{"formula": "SbAlPAs", "sg": "Cm", "xc": "MACE-MPA-0 (machine-learned potential)", "unit cell volume [Å³]": 605.9, "number of atoms in the cell": 24}